Simulation summary

orthorhombic HfCa2O4 in Pbam by DFT (r2SCAN) -> thermal expansion at 300 K (a) 10.7 ppm/K, thermal expansion at 300 K (b) 9.9 ppm/K, thermal expansion at 300 K (c) 8.7 ppm/K
orthorhombic BaGe2O5 in Cmce by DFT (r2SCAN) -> thermal expansion at 300 K (a) 7.2 ppm/K, thermal expansion at 300 K (b) 6.1 ppm/K, thermal expansion at 300 K (c) 18.1 ppm/K